Calculated properties

r2SCAN+U+rVV10 gives trigonal Rb3TlMn2Br8 [P-3m1, no. 164] a distance to the next valence band of its spin of 0.32 eV.